Simulation summary

Within ensemble Monte Carlo (on r²SCAN's valleys corrected by HSE06, with an input set by hand), AlZn<sub>2</sub>LiS<sub>4</sub> (I-4) (bands: hse06, direction: fastest, kelvin: 300, field: 100, length: 50, height: 0.15) (remark: with an input chosen by hand) is found to have a Monte Carlo electron mobility along the field of 290 cm2/V·s.